Computed values

Al₃InP₄ (P4̄3m) by GFN1-xTB (tight binding) => mixing enthalpy with respect to F4̄3m InP and F4̄3m AlP -132.3 meV atom⁻¹